DFT results

compound  symmetry  functional  remark  result
EuCo2Si2 (europium cobalt silicide)  I4/mmm  r²SCAN  -  conventional cell volume (10 atoms) 152.6 Å³
intermetallic ScPtCuSn  F-43m  GGA-PBEsol  -  conventional cell volume (Z = 4) 266.7 Å³; volume per atom 16.67 Å³
intermetallic Ta4Mo5  Fmmm  EAM (force field)  -  conventional cell volume (36 atoms) 596.1 Å³; volume per atom 16.56 Å³
CaSc2ZrO6 (calcium scandium zirconium oxide)  R32  MACE-MPA-0 (machine-learned potential)  -  conventional cell volume (hexagonal axes, 30 atoms) 376.7 Å³; volume per atom 12.56 Å³
PtCuAl2  I-4m2  EAM (force field)  -  conventional cell volume 114.7 Å³; number of atoms in the cell 8
ZnWN2 (zinc tungsten nitride)  P6_3mc  r²SCAN  -  conventional cell volume 84.00 Å³; number of formula units Z 2
intermetallic NiAl5  P2/m  EAM (force field)  -  conventional cell volume (Z = 1) 88.50 Å³
SrH2CaO2BrCl  Cm  AM05  -  conventional cell volume 298.7 Å³; number of atoms in the cell 16
InAl6Sb7 (indium aluminum antimonide)  R3  HSE  -  conventional cell volume (hexagonal axes) 1263 Å³; number of atoms in the cell 42; volume per atom 30.06 Å³
intermetallic Zr6RuRh  I4/mmm  PET-OMat-S (machine-learned potential)  -  conventional cell volume 324.2 Å³; number of formula units Z 2
Sr3P2 (strontium phosphide)  P-3m1  r²SCAN  doubtful: it relaxed to a cell whose proportions differ from the given one's by over 8%  conventional cell volume 157.9 Å³; number of formula units Z 1
MgZn3Cl8 (magnesium zinc chloride)  P1  r²SCAN  -  conventional cell volume 311.4 Å³; number of formula units Z 1; volume per atom 25.95 Å³